Computed values

Task: estimate the r²SCAN-L result for TiAl2 (space group Cmmm).
Answer: volume of the unit cell (Z = 4) 186.9 Å³ and volume per atom 15.57 Å³

Task: estimate the HSE06 result for TlHF₂ (space group R3̄m).
Answer: volume of the unit cell (hexagonal axes, 12 atoms) 243.1 Å³